First-principles data

| Compound | Space group | Case | Theory | Remark | Enthalpy of formation [eV atom⁻¹] | measured |
|---|---|---|---|---|---|---|
| Sr$_2$ScBi$_2$ | Ibam, no. 72 | - | r2SCAN+rVV10 | - | -0.94 | - |
| Hg$_4$CdF$_{10}$ | I4/m, no. 87 | - | r²SCAN | - | -1.79 | - |
| gallium arsenate | I4$_1$/amd, no. 141 | - | MS0 | - | -1.41 | GaAsO4 (P3121): formation enthalpy -240.6 kcal/mol, or -1.739 eV/atom (298 K) |
| Pa5PuN6 | C2/m | - | r²SCAN | - | -1.76 | - |
| SbAsSe4 | C2/m | - | r2SCAN+rVV10 | - | -0.14 | - |
| ScCo$_4$Be$_8$ | I4/mmm, no. 139 | - | r²SCAN | - | -0.22 | - |
| CsAgIn$_2$I$_8$ | P$\bar{3}$, no. 147 | - | r2SCAN+rVV10 | - | -0.78 | - |
| Zr$_2$N$_2$O | I4/mmm, no. 139 | - | WC | - | -2.38 | - |
| Ta$_2$W$_5$Mo | Pbam, no. 55 | - | r²SCAN | - | -0.10 | - |
| InAlP$_2$ | I$\bar{4}$2d, no. 122 | - | r2SCAN+rVV10 | - | -0.54 | - |
| MgRuSn$_2$ | Cmcm, no. 63 | - | r²SCAN | - | -0.19 | - |
| bismuth tetratitanate | C2/c, no. 15 | - | r2SCAN+rVV10 | - | -2.81 | - |
| PtNi2In | I-4m2 | - | SevenNet-l3i5 (machine-learned potential) | - | -0.22 | - |
| Ba2SnGeTe5 | Cmc21 | - | r2SCAN+rVV10 | - | -1.03 | - |
| jeppeite (K2Ti6O13) | C2/m | - | r2SCAN+rVV10 | - | -3.25 | - |
| Y$_2$Pd$_{12}$BiSb | I4/mmm, no. 139 | - | r²SCAN | - | -0.58 | - |
| BaAs$_2$O$_6$ | C2/c, no. 15 | - | rSCAN | doubtful: it includes the strain energy of another functional's geometry | -1.95 | - |
| FeCo$_3$Pt$_2$ | P2/m, no. 10 | - | AM05 | doubtful: it includes the strain energy of another functional's geometry | -0.05 | - |
| Al$_4$Sb$_3$As | P2$_1$, no. 4 | - | PBEsol | - | -0.09 | - |
| Ga3AsTeSe2 | Cm | - | r2SCAN+rVV10 | - | -0.53 | - |
| Y3Zr2N4 | P-3m1 | - | LAK | - | -1.63 | - |
| Cu2CdGeTe2Se2 | C2 | - | r2SCAN+rVV10 | - | -0.29 | - |
| Ta$_2$Nb$_5$V$_5$ | P2/m, no. 10 | (1+1) SL | r²SCAN | - | 0.08 | - |
| Zr$_2$TaIr | P4$_2$/mmc, no. 131 | - | vdW-DF-cx | doubtful: it includes the strain energy of another functional's geometry | -0.44 | - |
| K2Cu3RuF12 | C2 | - | r²SCAN | - | -2.18 | - |
| Al$_{26}$Ti$_6$O$_{43}$ | R$\bar{3}$, no. 148 | - | r²SCAN | - | -3.13 | - |
| Ba$_3$SrW$_2$O$_6$F$_8$ | P1, no. 1 | - | r²SCAN | - | -3.46 | - |
| SnSi$_4$C$_5$ | P3m1, no. 156 | - | PET-MAD-S 1.6 (machine-learned potential) | - | -0.01 | - |
| CsSr$_2$PuO$_5$ | Immm, no. 71 | - | r2SCAN+U | - | -2.91 | - |
| TaCo$_2$Ni | P4/mmm, no. 123 | - | r²SCAN | - | -0.17 | - |
| Y4GaSe3 | Pm-3m | - | r2SCAN+rVV10 | - | -1.78 | - |
| ZrTaNi$_2$Au$_2$Al$_2$ | P3m1, no. 156 | - | PBEsol | - | -0.47 | - |